We ran DFT-PBE on TaNbSe3 [P2_1/m, #11] (at 4 GPa) and found that its theoretical E_gap is 0.00 eV.

We ran DFT (r2SCAN) on CSi3 [P-4m2, #115] and found that its theoretical E_gap is 0.00 eV.

We ran hybrid DFT (HSE06) on Rb2Zn3SiP4 [C222, #21] and found that its theoretical E_gap is 1.41 eV.

When LiAuSn [P63/mmc] is calculated with DFT (r2SCAN), the theoretical E_gap is 0.00 eV.

We ran HSE06@PBE on Ga5AlP6 [Pm, #6] (+1.5% biaxial strain in the (001) plane) and found that its theoretical E_gap is 2.14 eV.

When Pb3O2(SeO4) [P2_1/m, #11] is calculated with hybrid DFT (HSE06), the theoretical E_gap is 3.41 eV.

When LiMnGeF7 [P3, #143] is calculated with r2SCAN+rVV10, the theoretical E_gap is 2.81 eV.

We ran hybrid DFT (HSE06) on LaBO3 [R3m] and found that its theoretical E_gap is 5.72 eV.